Within r2SCAN+U, with Eu²⁺ and U = 5 eV, NaEuBO3 (space group C2/c) is found to have a lowest-lying empty 4f level position calculated with r2SCAN + Hubbard U of 12.5 eV and a highest filled 4f level in r2SCAN+U of 1.8 eV.
Within r2SCAN+U, with Eu²⁺ and U = 5 eV, rhombohedral NaLiEu2F6 (space group R-3, No. 148) is found to have a lowest-lying empty 4f level position calculated with r2SCAN + Hubbard U of 14.7 eV and a highest filled 4f level in r2SCAN+U of 3.8 eV.
cubic cesium europium trichloride (space group Pm-3m, No. 221) was studied in r2SCAN+U, with Eu²⁺ and U = 5 eV, where its lowest-lying empty 4f level position calculated with r2SCAN + Hubbard U equals 12.6 eV and its highest filled 4f level in r2SCAN+U equals 2.4 eV.